Computed values

B6P3AsSb2 (P3m1) was studied in HSE06, where its cell volume equals 167.4 Å³ and its number of atoms in the cell equals 12.
Sr3MgPd3 (Cmcm) was studied in PBEsol, where its cell volume (28 atoms) equals 708.5 Å³ and its volume per atom equals 25.30 Å³.
MgCdCo2O4 (R3m) was studied in PBEsol, where its cell volume (hexagonal axes) equals 295.3 Å³ and its number of atoms in the cell equals 24.
Within r²SCAN+rVV10, ThRu2Si (Cmcm) is found to have a cell volume (Z = 4) of 295.0 Å³.